compound; symmetry; method; result
Hf4CuZn; P4/mmm; r2SCAN; "interband ε2 (3 eV) 21; interband ε2 (5 eV) 9.4"
CaPd2; No. 194; r2SCAN; "interband ε2 (3 eV) 12; interband ε2 (5 eV) 4.6"
DyNiAl; No. 189; r2SCAN; "interband ε2 (0.5 eV) 54; interband ε2 (0.75 eV) 45; interband ε2 (1 eV) 37; interband ε2 (1.25 eV) 24; interband ε2 (1.5 eV) 15; interband ε2 (2 eV) 21"
Sc4PtAu3; Pmm2; r2SCAN; "interband ε2 (3 eV) 8.9; interband ε2 (5 eV) 8.6"
ScMnPdPt; No. 216; r2SCAN; "interband ε2 (3 eV) 8.0; interband ε2 (5 eV) 12"
ordered YAuGe0.5Si0.5; No. 187; r2SCAN; "interband ε2 (3 eV) 8.7; interband ε2 (5 eV) 9.9"
CaPdGe3; No. 10; r2SCAN; "interband ε2 (3 eV) 15; interband ε2 (5 eV) 7.7"
HoInTe2; R-3m; r2SCAN+rVV10; "interband ε2 (3 eV) 24; interband ε2 (5 eV) 12"